Calculated properties

With EAM (force field), we obtain for Zr2AgAl in I4/mmm a unit-cell volume (8 atoms) of 164.5 Å³.
Calculations on HfO$_6$Zr$_2$ in No. 71 with MACE-MPA-0 (machine-learned potential) yield a unit-cell volume (Z = 2) of 202.6 Å³.